Al2Ga3P4Sb (space group No. 160) by r²SCAN+rVV10 => conventional cell volume (hexagonal axes) 652.9 Å³, number of formula units Z 3, volume per atom 21.76 Å³
La2B4O9 (space group P-1) by r²SCAN => conventional cell volume 309.9 Å³, number of formula units Z 2, volume per atom 10.33 Å³